{"formula": "LiCuZnAl2S5", "sg": "C2221", "xc": "hybrid DFT (HSE06)", "unit cell volume [Å³]": 772.0, "number of formula units Z": 4, "volume per atom [Å³]": 19.30}
{"formula": "FeCoIr2", "sg": "Pmm2", "xc": "DFT (r2SCAN)", "unit cell volume (Z = 1) [Å³]": 52.04}
{"formula": "BaB2SnO6", "sg": "R-3", "xc": "PET-OMAD-S (machine-learned potential)", "unit cell volume (hexagonal axes, 30 atoms) [Å³]": 387.2}
{"formula": "tetragonal Ca2MgAuN", "sg": "P4/mmm", "xc": "DFT (LDA)", "unit cell volume (5 atoms) [Å³]": 94.17}
{"formula": "rhombohedral Mg2YSbO6", "sg": "R-3", "xc": "r²SCAN+D3(BJ)", "unit cell volume (hexagonal axes, Z = 3) [Å³]": 371.2}
{"formula": "Ni6CoSi7", "sg": "P4/mmm", "xc": "hybrid DFT (HSE06)", "unit cell volume (14 atoms) [Å³]": 151.7}
{"formula": "Cu2AgIn", "sg": "P4/mmm", "xc": "PET-MAD-S 1.6 (machine-learned potential)", "unit cell volume [Å³]": 61.38, "number of atoms in the cell": 4}
{"formula": "Ga4AlAs3N2", "sg": "C2", "xc": "hybrid DFT (HSE06)", "unit cell volume (Z = 2) [Å³]": 343.8}
{"formula": "tetragonal Ag2GaBSe4", "sg": "I-4", "xc": "DFT (PBEsol)", "unit cell volume [Å³]": 342.4, "number of atoms in the cell": 16}
{"formula": "tetragonal Pb2ZrTiO6", "sg": "P4mm", "xc": "DFT (r2SCAN)", "unit cell volume [Å³]": 136.6, "number of atoms in the cell": 10}
{"formula": "orthorhombic IrCu3Al8", "sg": "C222", "xc": "PET-OMAD-S (machine-learned potential)", "unit cell volume [Å³]": 354.2, "number of formula units Z": 2, "volume per atom [Å³]": 14.76}
{"formula": "purple plague (AuAl2)", "sg": "Fm-3m", "xc": "DFT (r2SCAN)", "unit cell volume (12 atoms) [Å³]": 216.5}
{"formula": "rhombohedral ordered HgSe0.8S0.2", "sg": "R3m", "xc": "r²SCAN+rVV10", "unit cell volume (hexagonal axes, 30 atoms) [Å³]": 849.0}
{"formula": "LaRuNAs", "sg": "P4/nmm", "xc": "hybrid DFT (HSE06)", "unit cell volume [Å³]": 136.4, "number of atoms in the cell": 8}
{"formula": "cubic Sn2FeTaO6", "sg": "Fm-3m", "xc": "MACE-MPA-0 (machine-learned potential)", "remark": "not the ground state", "unit cell volume [Å³]": 523.1, "number of formula units Z": 4}
{"formula": "monoclinic GaAl2Sb3", "sg": "Cc", "xc": "DFT (PBE)", "unit cell volume [Å³]": 724.0, "number of formula units Z": 4}
{"formula": "orthorhombic Cu6Au5Zn", "sg": "Immm", "xc": "DFT (r2SCAN)", "unit cell volume [Å³]": 342.0, "number of formula units Z": 2, "volume per atom [Å³]": 14.25}
{"formula": "rhombohedral C4Cl3CoO4Si", "sg": "R3", "xc": "r²SCAN+D3(BJ)", "unit cell volume (hexagonal axes) [Å³]": 732.8, "number of atoms in the cell": 39}
{"formula": "WMo3", "sg": "Immm", "xc": "hybrid DFT (HSE06)", "unit cell volume [Å³]": 124.1, "number of formula units Z": 2, "volume per atom [Å³]": 15.51}
{"formula": "hexagonal Ti6AlSiC4", "sg": "P-6m2", "xc": "DFT (PBEsol)", "unit cell volume [Å³]": 144.9, "number of atoms in the cell": 12, "volume per atom [Å³]": 12.07}
{"formula": "bcc V", "xc": "PET-OMAD-S (machine-learned potential)", "unit cell volume [Å³]": 25.88, "number of atoms in the cell": 2}
{"formula": "rhombohedral NiHfO3", "sg": "R-3", "xc": "r²SCAN+U", "unit cell volume (hexagonal axes, 30 atoms) [Å³]": 339.3}
{"formula": "hexagonal Ni2Si", "xc": "PET-OMat-S (machine-learned potential)", "unit cell volume (6 atoms) [Å³]": 65.68}
{"formula": "rhombohedral Ti3NbC2", "sg": "R-3m", "xc": "hybrid DFT (HSE06)", "unit cell volume (hexagonal axes, Z = 6) [Å³]": 477.4}